First-principles data

When intermetallic Ca3In8 [C2/m, No. 12] is calculated with DFT (r2SCAN), the real part of the dielectric function at 633 nm is -10 and the imaginary permittivity ε″ at 633 nm is 23.

We ran DFT (r2SCAN) on intermetallic Mg3Ir2PtIn3 [P-62m, No. 189] and found that its real part of the dielectric function at 633 nm is -3.6 and its imaginary permittivity ε″ at 633 nm is 11.